Calculated properties

| crystal | symmetry | method | result |
|---|---|---|---|
| ZnMn3O10 | P-1 | r2SCAN+U+rVV10 | unit cell volume 354.2 Å³; number of formula units Z 2; volume per atom 12.65 Å³ |
| LaFe2Ge2 | I4/mmm | rev-vdW-DF2 | unit cell volume 174.7 Å³; number of formula units Z 2; volume per atom 17.47 Å³ |
| MgPd2Au | C2/m | PET-OMAD-S (machine-learned potential) | unit cell volume (Z = 2) 123.7 Å³ |
| Pb3ZnSTe2Se | Pm | HSE03 | unit cell volume 251.3 Å³; number of atoms in the cell 8 |
| ordered Mg0.6Cd0.2Zn0.2Se0.2Te0.8 | Cm | DFT-r2SCAN | unit cell volume (20 atoms) 629.6 Å³ |
| La2GeBr2 | R-3m | r2SCAN+D4 | unit cell volume (hexagonal axes, 15 atoms) 510.0 Å³ |
| CdZnO2 | P21 | DFT-r2SCAN | unit cell volume 100.1 Å³; number of formula units Z 2; volume per atom 12.51 Å³ |
| α-CsPbI3 | Pm-3m | vdW-DF-cx | unit cell volume 249.3 Å³; number of atoms in the cell 5 |
| La3TaO7 | C2221 | DFT-r2SCAN | unit cell volume (44 atoms) 670.1 Å³ |
| Sr2BiCrO5 | Ima2 | PBE+U | unit cell volume 631.4 Å³; number of atoms in the cell 36 |
| Cs2SnI6 | Fm-3m | revTPSS | unit cell volume (36 atoms) 1672 Å³ |
| BaSrCuO2Se | I4/mmm | DFT-HSE06 | unit cell volume (Z = 4) 455.5 Å³; volume per atom 18.98 Å³ |
| Sn7Si | P-4m2 | DFT-r2SCAN | unit cell volume 265.4 Å³; number of formula units Z 1; volume per atom 33.18 Å³ |
| ScPdGa | Pnma | DFT-r2SCAN | unit cell volume 206.9 Å³; number of atoms in the cell 12 |
| Ag2PbTe3 | Cm | PET-MAD-S 1.6 (machine-learned potential) | unit cell volume (12 atoms) 416.2 Å³; volume per atom 34.68 Å³ |
| AuZnIn4 | P4/mmm | DFT-r2SCAN | unit cell volume (Z = 1) 140.9 Å³ |
| ordered CaIn0.5Ga0.5N | P4mm | DFT-PBEsol | unit cell volume (6 atoms) 99.97 Å³; volume per atom 16.66 Å³ |
| HgZnBe2Te4 | Pc | r2SCAN+rVV10 | unit cell volume 422.2 Å³; number of formula units Z 2 |
| Ru7IrNi2 | P3m1 | PET-OMat-S (machine-learned potential) | unit cell volume 133.7 Å³; number of atoms in the cell 10 |
| CsRbSe | F-43m | DFT-r2SCAN | unit cell volume (12 atoms) 566.2 Å³; volume per atom 47.18 Å³ |
| TlTaSe3 | P63mc | DFT-PBE | unit cell volume 283.2 Å³; number of atoms in the cell 10 |
| ScGe | P21/m | DFT-HSE06 | unit cell volume 76.07 Å³; number of atoms in the cell 4 |
| ordered Zn2Ga0.5Al2.5S6 | P3m1 | DFT-HSE06 | unit cell volume 430.3 Å³; number of atoms in the cell 22 |
| NbV2C2 | R-3m | PET-MAD-S 1.6 (machine-learned potential) | unit cell volume (hexagonal axes, 15 atoms) 167.1 Å³ |
| CrCl2 | Pnnm | DFT (LDA) | unit cell volume 115.4 Å³; number of atoms in the cell 6 |
| Sn3SeS2 | Immm | r2SCAN+rVV10 | unit cell volume (12 atoms) 300.4 Å³; volume per atom 25.03 Å³ |
| Ca2RuSnO6 | P4/mmm | DFT-PBE | unit cell volume 127.6 Å³; number of formula units Z 1 |
| SrIr2GeAs | P4/nmm | DFT-r2SCAN | unit cell volume 195.2 Å³; number of atoms in the cell 10; volume per atom 19.52 Å³ |
| BaSi3P2S4 | P1 | r2SCAN+rVV10 | unit cell volume (10 atoms) 221.6 Å³ |
| Li2SrPbSb2 | P-3m1 | DFT-r2SCAN | unit cell volume 160.8 Å³; number of formula units Z 1 |
| Y2Sc6AlInN10 | Pm | SevenNet-0 (machine-learned potential) | unit cell volume 239.4 Å³; number of formula units Z 1; volume per atom 11.97 Å³ |
| CsMgSb | P4/nmm | DFT-PBEsol | unit cell volume (Z = 2) 210.6 Å³ |